{"compound": "monoclinic Ag2Se2S", "space_group": "C2/m", "method": "r2SCAN", "unit cell volume [Å³]": 470.4, "number of atoms in the cell": 20, "volume per atom [Å³]": 23.52}
{"compound": "trigonal MoSeTe", "space_group": "P3m1", "method": "rev-vdW-DF2", "unit cell volume (Z = 4) [Å³]": 274.0}
{"compound": "monoclinic CuGa3O5", "space_group": "C2/m", "method": "r2SCAN+U+rVV10", "unit cell volume [Å³]": 1152, "number of formula units Z": 12}
{"compound": "cubic ZnTiPt2", "space_group": "Fm-3m", "method": "PBE", "unit cell volume (Z = 4) [Å³]": 245.2, "volume per atom [Å³]": 15.33}
{"compound": "delafossite YCuO2", "space_group": "R-3m", "method": "r2SCAN", "unit cell volume (hexagonal axes, Z = 3) [Å³]": 184.2, "volume per atom [Å³]": 15.35}
{"compound": "monoclinic FeAsP", "space_group": "P2/m", "method": "MS0", "unit cell volume [Å³]": 82.13, "number of atoms in the cell": 6, "volume per atom [Å³]": 13.69}
{"compound": "orthorhombic OsSbP", "space_group": "Pmn2_1", "method": "r2SCAN", "unit cell volume (6 atoms) [Å³]": 108.5}
{"compound": "orthorhombic AlB3N4", "space_group": "Amm2", "method": "rVV10", "unit cell volume [Å³]": 327.5, "number of formula units Z": 4}